DFT results

Within MS-PBEl, Sc$_{4}$As$_{3}$S (space group Cmmm) (+2% biaxial strain in the (001) plane) is found to have a theoretical E$_{g}$ of 0.00 eV. Within r2SCAN+rVV10 shifted to the HSE06 gap, C$_{13}$H$_{14}$AgClN$_{2}$O$_{4}$S$_{2}$ (space group P$\bar{1}$) is found to have a refractive index for 589 nm light polarised at an angle of 38° to the a-axis of 1.64, a 589 nm refractive index for polarization 43° off the c-axis of 1.94 and an index of refraction at 25° to the b-axis for a wavelength of 589 nm of 2.01. Within r²SCAN, Ca$_{2}$NiAl$_{3}$ (space group R$\bar{3}$m) is found to have a wavelength of the dip in reflectivity of 600 nm and a reflectance at the local minimum of the reflection spectrum of 58 %. Within r²SCAN, KSmP$_{2}$S$_{6}$ (space group P2$_{1}$) is found to have an elastic constant C$_{11}$ of 47.5 GPa, an elastic constant C$_{12}$ of 16.9 GPa, an elastic constant C$_{13}$ of 13.1 GPa, an elastic constant C$_{22}$ of 43.4 GPa, an elastic constant C$_{23}$ of 15.0 GPa and an elastic constant C$_{33}$ of 28.4 GPa. Within r2SCAN+rVV10, Sr$_{2}$Sb (space group I4/mmm) is found to have a theoretical E$_{g}$ of 0.00 eV. Within r2SCAN+rVV10, Tl$_{3}$Mn$_{2}$PaTe$_{6}$ (space group C2/m) is found to have an electron m* at 17° relative to [10$\bar{1}$] of 48 m_0. Within r²SCAN, Al substituting for Si in Zr2Ti2GeSi (space group P4mm) (1 in 4) is found to have a substitution energy of 1.62 eV. Within B3PW91, Sn$_{4}$Se$_{3}$SC$_{4}$N$_{4}$F$_{4}$ (space group Pm) (+0.75% biaxial strain in the (001) plane) is found to have a theoretical E$_{g}$ of 3.69 eV. Within r2SCAN shifted to the HSE06 gap, RbDyO$_{2}$ (space group R$\bar{3}$m) (remark: 4f levels left out) is found to have a direct optical absorption onset E$_{onset}$ at 1 μm⁻¹ of 5.27 eV, a theoretical absorption onset relative to the band gap of 0.20 eV, a direct optical absorption onset E$_{onset}$ at 10 μm⁻¹ of 5.58 eV, an optical absorption coefficient for vertical transitions at a wavelength of 589 nm of 0.00 per μm and a photovoltaic efficiency limit of a 0.5 μm film from direct optical transitions of 0.0 %. Ba2SrO3 (space group Fddd) was studied in HSE, where its theoretical E$_{g}$^dir equals 3.67 eV and its theoretical band gap with SOC equals 3.64 eV. Within TPSSh, Sb$_{2}$Se$_{2}$Te (space group R$\bar{3}$m) (at 0.5 GPa) is found to have a theoretical direct band gap of 0.808 eV. Within r2SCAN with spin–orbit coupling, hollandite TiO2 (space group I4/m) is found to have a valence-band spin-splitting energy of 0.00 meV, a VB spin-splitting coefficient α of 0.00 eV Å, a CB spin splitting of 0.00 meV and a k-linear conduction-band spin-splitting coefficient of 0.00 eV Å. Within r²SCAN, Nb$_{6}$InSb (space group Pm$\bar{3}$) is found to have an optical reflectivity R at 450 nm of 55 %, an optical reflectivity R at 550 nm of 53 %, an optical reflectivity R at 633 nm of 57 % and an optical reflectivity R at 650 nm of 57 %. Within r²SCAN, Sc4Sb2N (space group I4/mmm) is found to have an optical reflectivity R at 450 nm of 33 %, an optical reflectivity R at 550 nm of 30 %, an optical reflectivity R at 633 nm of 29 % and an optical reflectivity R at 650 nm of 29 %. Within r²SCAN, Ni$_{27}$ZnSi$_{26}$ (space group Pm$\bar{3}$m) is found to have a crystallographic density D$_{x}$ of 6.69 g/cm3, an energy relative to competing phases of 211 meV atom⁻¹, an energy of cohesion of 4.86 eV/atom and a N(E$_{F}$) of 0.22 per eV per atom. Within GGA-PBEsol, LaSeO3F (space group P-1) is found to have a theoretical E$_{g}$ of 4.10 eV. Within r²SCAN, Ni$_{2}$Zn$_{3}$Ge (space group Fd$\bar{3}$m) is found to have an optical reflectivity R at 450 nm of 55 %, an optical reflectivity R at 550 nm of 61 %, an optical reflectivity R at 633 nm of 62 % and an optical reflectivity R at 650 nm of 62 %. CuCrTaS$_{4}$ (space group Imma) was studied in r²SCAN, where its nearest-neighbour Cu–S distance equals 2.24 Å, its nearest-neighbour Cr–S distance equals 2.43 Å and its nearest-neighbour Ta–S distance equals 2.46 Å. Au3PO4 (space group P-43m) was studied in MACE-MPA-0 (machine-learned potential), where its volume per atom equals 15.0 Å3/atom. Within r²SCAN, Hf$_{2}$TaGe$_{6}$ (space group C222) is found to have an optical dielectric constant (real part, 633 nm) of 4.5 and an imaginary part of the relative permittivity at 633 nm of 31. Within r²SCAN, V2P (space group Pnma) is found to have a mean linear expansion coefficient α at 100 K of 3.6 ppm/°C, a mean linear expansion coefficient α at 200 K of 6.8 ppm/°C, a mean linear expansion coefficient α at 300 K of 8.1 ppm/°C, a mean linear expansion coefficient α at 400 K of 8.6 ppm/°C, a mean linear expansion coefficient α at 500 K of 8.9 ppm/°C and a mean linear expansion coefficient α at 700 K of 9.3 ppm/°C. Within r2SCAN+rVV10, Cs$_{2}$RbSbBr$_{6}$ (space group P2$_{1}$/c) is found to have a nearest-neighbour Sb–Br distance of 2.80 Å, a nearest-neighbour Rb–Br distance of 3.27 Å and a nearest-neighbour Cs–Br distance of 3.57 Å. Within HSE, the Si-C pair (Si$_\text{Zr}$–C$_\text{O}$) in baddeleyite (zirconium dioxide) (remark: the host may rearrange around C_O–Si_Zr(+6); C_O–Si_Zr(+6) may not be converged; C_O(+6) may not be converged) is found to have a pairing energy for Fermi level at the host's own trapped hole's level (energy released on pairing) of 1.45 eV. Within r2SCAN+rVV10 shifted to the HSE06 gap, tellurium (space group R$\bar{3}$m) is found to have a theoretical absorption onset relative to the band gap of 0.31 eV, a direct optical absorption onset E$_{onset}$ at 10 μm⁻¹ of 0.98 eV, an optical absorption coefficient for vertical transitions at a wavelength of 589 nm of 120 per μm and a photovoltaic efficiency limit of a 0.5 μm film from direct optical transitions of 11.3 %.